Computed values

AgCu2PS4(112) surface [No. 121], terminated by 2 S, with S beneath, from the bulk band edges by DFT (r2SCAN) => E_vac − E_CBM 4.0 eV
Ba4Ge5Zn3 [No. 187] by DFT (r2SCAN) => position of the reflectivity dip 520 nm, reflectance R(λ_dip) 37 %